Calculated properties

- LaAuAl3 (I4mm, no. 107): PET-OMAD-S (machine-learned potential) unit cell volume 203.0 Å³, number of atoms in the cell 10, volume per atom 20.30 Å³
- Na2ReNCl4 (P4mm, no. 99): rev-vdW-DF2 unit cell volume 180.8 Å³, number of formula units Z 1, volume per atom 22.60 Å³
- C2H3HgClN (P2_1/m, no. 11): r2SCAN+D3(BJ) unit cell volume (Z = 2) 221.1 Å³
- CsPSSe2 (Immm, no. 71): B3PW91 unit cell volume 740.4 Å³, number of formula units Z 4, volume per atom 37.02 Å³
- CoAlRuCu (I4/mmm, no. 139): HISS unit cell volume 204.8 Å³, number of formula units Z 4, volume per atom 12.80 Å³
- Ca8Pt (Fm-3m, no. 225): r²SCAN unit cell volume (36 atoms) 1423 Å³, volume per atom 39.54 Å³
- CaGeF6 (P-31c, no. 163): r²SCAN unit cell volume (16 atoms) 218.8 Å³
- ScInSe3 (Cmc2_1, no. 36): HSE06+D3 unit cell volume (Z = 4) 485.0 Å³, volume per atom 24.25 Å³